Calculated properties

crystal; symmetry; theory; result
cubic RuFe4Nb; F-43m, No. 216; r2SCAN; "energy above hull 70 meV/atom; cohesive energy 5.26 eV/atom; states at Fermi level 0.77 per eV per atom; unenhanced Sommerfeld coefficient 10.86 mJ/(mol K²); density 8.77 g/cm³"
monoclinic Ce2SrRb3O6; C2/m, No. 12; r²SCAN+U; "energy above hull 0.0 meV/atom; states at Fermi level 0.73 per eV per atom; unenhanced Sommerfeld coefficient 20.6 mJ/(mol K²); density 5.30 g/cm³"
cubic Cu4MnHf; F-43m, No. 216; r2SCAN; "energy above hull 29 meV/atom; cohesive energy 4.32 eV/atom; states at Fermi level 0.64 per eV per atom; unenhanced Sommerfeld coefficient 9.06 mJ/(mol K²); density 9.89 g/cm³; formation energy with spin-orbit coupling -0.127 eV/atom"
monoclinic Sm2Ce2C2I2Br3; C2/m, No. 12; r²SCAN+rVV10; "energy above hull 0.0 meV/atom; states at Fermi level 0.18 per eV per atom; unenhanced Sommerfeld coefficient 4.7 mJ/(mol K²); density 5.85 g/cm³; net moment without the 4f moments of Sm 2.14 μB per formula unit; formation energy with spin-orbit coupling -1.490 eV/atom"
rhombohedral Cu4SrAs2; R-3m, No. 166; r2SCAN; "energy above hull 28 meV/atom; cohesive energy 3.71 eV/atom; states at Fermi level 0.21 per eV per atom; unenhanced Sommerfeld coefficient 3.50 mJ/(mol K²); density 6.93 g/cm³"
orthorhombic Sn2PtSr; Cmcm, No. 63; r2SCAN; "energy above hull 0.0 meV/atom; cohesive energy 4.31 eV/atom; states at Fermi level 0.40 per eV per atom; unenhanced Sommerfeld coefficient 3.76 mJ/(mol K²); density 8.21 g/cm³; formation energy with spin-orbit coupling -0.792 eV/atom"
rhombohedral Cu6Pd12Co; R-3, No. 148; r2SCAN; "energy above hull 28 meV/atom; cohesive energy 4.13 eV/atom; states at Fermi level 0.78 per eV per atom; unenhanced Sommerfeld coefficient 35.1 mJ/(mol K²); density 10.87 g/cm³"
monoclinic BiRhSb; P2_1/c, No. 14; r2SCAN; "energy above hull 29 meV/atom; cohesive energy 3.77 eV/atom; states at Fermi level 0.13 per eV per atom; unenhanced Sommerfeld coefficient 0.90 mJ/(mol K²); density 10.24 g/cm³; formation energy with spin-orbit coupling -0.314 eV/atom"
monoclinic Pt4Pd3Nb2; C2/m, No. 12; r2SCAN; "energy above hull 27 meV/atom; cohesive energy 5.91 eV/atom; states at Fermi level 0.54 per eV per atom; unenhanced Sommerfeld coefficient 11.34 mJ/(mol K²); density 15.37 g/cm³; formation energy with spin-orbit coupling -0.573 eV/atom"
cubic Zn23Er6; Fm-3m, No. 225; r2SCAN; "energy above hull 15 meV/atom; states at Fermi level 0.30 per eV per atom; unenhanced Sommerfeld coefficient 20.3 mJ/(mol K²); density 8.59 g/cm³"
cubic Ga12CuLa4; Im-3m, No. 229; r2SCAN; "energy above hull 127 meV/atom; cohesive energy 3.69 eV/atom; states at Fermi level 0.35 per eV per atom; unenhanced Sommerfeld coefficient 14.3 mJ/(mol K²); density 6.84 g/cm³"
orthorhombic Rh5V3; Cmmm, No. 65; r2SCAN; "energy above hull 22 meV/atom; cohesive energy 5.56 eV/atom; states at Fermi level 0.66 per eV per atom; unenhanced Sommerfeld coefficient 12.48 mJ/(mol K²); density 10.25 g/cm³"